First-principles data

Ca3Te2Se (space group Immm) / r²SCAN+rVV10 shifted to the HSE06 gap / refractive index extrapolated to infinite wavelength 2.38 / ion-clamped dielectric constant 5.67 / n(589 nm) 2.54 / optical birefringence (λ → ∞) 0.005 / birefringence at 589 nm 0.006 / direct optical absorption onset E_onset at 1 μm⁻¹ 3.26 eV
LaY2As3 (space group Immm, orthorhombic) / r²SCAN+rVV10 / wavelength of the dip in reflectivity 530 nm / R at the reflectance dip 34 %
La2Cu4GeSb3 (space group P-4m2, tetragonal) / r2SCAN (remark: doubtful) / electronic density of states near the Fermi level (within about 0.2 eV) 0.219 states/eV per atom
Pu2Te4O11Cl2 (space group P-1) / r2SCAN / effective DOS Nv (T = 300 K) 1.6e+20 cm^-3 / energy separation to the next valence band of the same spin 0.03 eV / absolute energy difference between the majority- and minority-spin VBMs 0.57 eV
TiGeN2O (space group Cc, monoclinic), (010) facet, 12.0 Å thick / HSE06 / calculated energy band gap 3.16 eV
BaAl4O7 (space group Pnma, orthorhombic) / r2SCAN / principal component of the electric field gradient at the barium site -9.23 ×10²¹ V/m² / η of the EFG at Ba 0.35 / Ba NQCC (absolute value) 52.7 MHz / frequency of the uppermost Ba NQR line 26.9 MHz
SiC (space group P42/mnm, tetragonal) / r2SCAN / effective mass of electrons 0.37 m_e; vs experiment: SiC (phase not stated): electron mass = 0.6 m_e
BaPtCuSb2 (space group P4/nmm) / r2SCAN / Cu NQCC (absolute value) 2.09 MHz / frequency of the uppermost Cu NQR line 1.04 MHz
Ti6Sn2As (space group P-62m, hexagonal) / r2SCAN / plasma frequency ωp 2.1 eV / vF,rms 0.27 ×10⁶ m/s / sum of the spin-up and spin-down DOS at the Fermi energy 0.41 per eV per atom / electron-phonon coupling strength 0.20 / transport e-ph coupling strength (λtr) 0.20 / phonon energy at 50% of the integrated transport EPC strength λtr 24 meV
SrAg3Au9 (space group C2/m, monoclinic) / r2SCAN / 4d-projected local density of states at the Fermi level per eV per strontium atom 0.25 / 4d-projected local density of states at the Fermi level per eV per silver atom 0.045 / 5d-projected local density of states at the Fermi level per eV per gold atom 0.057
Lu(OH)2Cl (space group P21/m) / r²SCAN+rVV10 shifted to the HSE06 gap / refractive index at 589 nm for light polarized almost perpendicular to the bc plane 1.81 / index of refraction for b-polarized light (589 nm) 1.87 / refractive index (589 nm, 6° from c) 1.88
CdZn7S4Se4 (space group P3m1, trigonal) / MN12-SX / calculated min. direct gap 1.769 eV
Hf4N5 (space group I4/m, tetragonal) / r2SCAN / C_abs/V of a small sphere in water (400–700 nm) 6.4 μm²/μm³ / C_abs/V of a small sphere in water (700–1350 nm) 21 μm²/μm³
P63/mmc MoS2(0001)/P42/mnm GeO2(110) interface / r²SCAN+rVV10 / work of separation (WoS) 0.355 J/m² / shortest interfacial contact distance 3.03 Å / dipole-induced potential shift at the interface -0.0838 eV
Ga3AlN4 (space group Cm, monoclinic), Al vacancy defect / r²SCAN with HSE06 band edges / 300 K emission peak width (FWHM) for capture of a CBM electron by the 0 charge state 0.38 eV
KCl(110)–Cu(111) interface / r²SCAN+rVV10 with HSE06 band edges / n-type SBH 2.70 eV
Hf2Pt9Al (space group P4/mmm, tetragonal) / r2SCAN / real part ε1 of the complex permittivity for 633 nm light 15 / imaginary part of the dielectric function at 633 nm 33
CoSi2/Si(111), with Ba segregated at the interface / r2SCAN / interface energy 0.70 J/m²
CsAgF4 (space group P4/mmm, tetragonal) / LDA / electronic density of states near the Fermi level (within about 0.2 eV) 0.196 states/eV per atom
CaRhPdSn2 (space group P4/nmm) / r2SCAN / energy width ΔE of the hyperbolic window 0.00 eV / mean ε2 over 800–2500 nm (interband only, no Drude term) 35
C24H10F10Hg (space group P-1, triclinic) / r²SCAN+rVV10 / energy above the ground-state hull 359 meV per atom / E_coh per atom 5.23 eV/atom / ρ 2.37 g/cc / formation energy per atom including spin-orbit coupling -0.388 eV/atom
Ba2CoPtO6 (space group P-3m1) / HSE06 / calculated smallest direct gap 2.51 eV / calculated energy gap including spin-orbit interaction 2.35 eV
In8Te12S3 (space group C2/c) / r²SCAN+rVV10 / energy above the ground-state hull 0.0 meV per atom / E_coh per atom 3.09 eV/atom / ρ 5.69 g/cc / formation energy per atom including spin-orbit coupling -0.454 eV/atom
CoNi2Ir (space group Pmm2, orthorhombic) / r2SCAN / spontaneous magnetization 1.07 T / spin polarisation at the Fermi level -57 %